First-principles data

According to r²SCAN, MgZrTi in P4/nmm, no. 129 has a N_4d(EF) of Zr in states/(eV·Zr atom) of 1.14 and a N_3d(EF) of Ti in states/(eV·Ti atom) of 1.19. According to r²SCAN, CaRhGa2 in Cmcm, no. 63 has a N_3d(EF) of Ca in states/(eV·Ca atom) of 0.30, a N_4d(EF) of Rh in states/(eV·Rh atom) of 0.48, a N_4s(EF) of Ga in states/(eV·Ga atom) of 0.051 and a N_4p(EF) of Ga in states/(eV·Ga atom) of 0.45.